Computed values

intermetallic CaSc<sub>4</sub>Al<sub>5</sub> [P4/mmm, No. 123] was studied in DFT (r2SCAN), where its unit cell volume equals 202.5 Å³ and its number of atoms in the cell equals 10.
Within DFT (PBE), intermetallic MgYAuIn [F-43m, No. 216] is found to have a unit cell volume (16 atoms) of 358.8 Å³.
Within PET-OMat-S+D3(BJ) (machine-learned potential), magnesium mercury chloride (MgHgCl<sub>4</sub>) [P-4m2, No. 115] is found to have a unit cell volume (6 atoms) of 162.6 Å³.
Within r2SCAN+rVV10, CaI2 [P-3m1] is found to have a unit cell volume of 120.5 Å³ and a number of formula units Z of 1.
Within r2SCAN+rVV10, rubidium uranium vanadium sulfide (Rb<sub>2</sub>U<sub>2</sub>VS<sub>6</sub>) [C2/m, No. 12] is found to have a unit cell volume of 607.9 Å³ and a number of formula units Z of 2.
rubidium tungsten selenide (Rb<sub>2</sub>WSe<sub>4</sub>) [C2/m, No. 12] was studied in DFT (PBE), where its unit cell volume equals 1119 Å³, its number of formula units Z equals 4 and its volume per atom equals 39.97 Å³.
Within DFT (r2SCAN), Al<sub>2</sub>MgO<sub>16</sub>Si<sub>6</sub> [P1, No. 1] is found to have a unit cell volume (Z = 1) of 342.8 Å³.
Sc2GaN3 [Immm] was studied in MACE-MPA-0 (machine-learned potential), where its unit cell volume (Z = 2) equals 130.3 Å³.